Computed values

formula, space group, method, total magnetic moment per formula unit [μB]
TiB4O2N4, P-1, r²SCAN, 0.00
titanium tantalum carbide (TiTa3C4), Pm-3m, r²SCAN, 0.00
1T-HfS2, P-3m1, vdW-DF-cx, 0.00
manganese cobalt silicide (Mn5Co6Si), Immm, PBEsol, 20.90
Na2GeTeO6, R3, r²SCAN, 0.00
francium silver uranium selenide (FrAgUSe3), Cmcm, r2SCAN+rVV10, 2.00
strontium manganese nitride (SrMnN2), I-42d, r²SCAN, 3.0
o-SiP, -, r2SCAN+rVV10, 0.00